Calculated properties

[r²SCAN] indium gallium oxide InGa3O6 [Cm, No. 8], at 600 K: lattice thermal conductivity (κ_l) along [100] = 1.9 W/(m K), phonon thermal conductivity along b = 3.0 W/(m K), phonon thermal conductivity parallel to c = 1.4 W/(m K)
[HSE06+SOC] BiCuO3 [Pnma], electrons: maximum S²σ/τ at 300 K = 15 ×10¹⁰ W/(m K² s), maximum S²σ/τ at 600 K = 31 ×10¹⁰ W/(m K² s), maximum S²σ/τ at 900 K = 40 ×10¹⁰ W/(m K² s)
[r²SCAN] Ba3YIrO6 [R-3c]: wavenumber of the highest-lying longitudinal polar phonon = 563 cm^-1
[LMBJ] SeO3 [Ama2, No. 40]: orientationally averaged effective hole mass (harmonic average) = 4.029 m_e
[AMSET without the carriers' screening of phonons (r²SCAN's bands fitted to HSE06's, with spin-orbit coupling)] lanthanum niobium sulfide LaNb3S6 [P6322, No. 182], temperature: 900, bands: hse06, carriers: holes, doping: 19: AMSET thermopower at 900 K for 10¹⁹ cm⁻³ hole doping = 445 μV/K, (S²σ)_max for hole doping (AMSET, T = 900 K) = 19.7 μW/(cm K²), p-type PF_max (AMSET, best axis, 900 K) = 27.8 μW/(cm K²), ratio of the maximum p-type power factor along the best axis to the worst-axis power factor at the same carrier concentration (AMSET, 900 K) = 7.6, p-type zT_max at 900 K for an assumed κ_lat = 0.96
[LDA] W5Co intermetallic [Cmmm, No. 65] (remark: doubtful: it includes the strain energy of another functional's geometry): E_form = 0.15 eV atom⁻¹
[r²SCAN+U] NaCaFe2Si4O12 [P1, No. 1]: zz component of the Na electric-field-gradient tensor in its principal axis system = 1.12 ×10²¹ V/m², asymmetry parameter of the electric field gradient at Na = 0.46, absolute value of the nuclear quadrupole coupling constant of sodium = 2.82 MHz, max. NQR freq. (Na) = 1.46 MHz, zz component of the Ca electric-field-gradient tensor in its principal axis system = 4.54 ×10²¹ V/m², asymmetry parameter of the electric field gradient at Ca = 0.58
[the study of a defect in HSE06 (with r²SCAN's lattice and size correction)] Nowotny–Juza LiZnN, V_N: HSE06-calculated depth of the deepest anion vacancy defect level, measured from the nearer of the VBM and CBM = 0.30 eV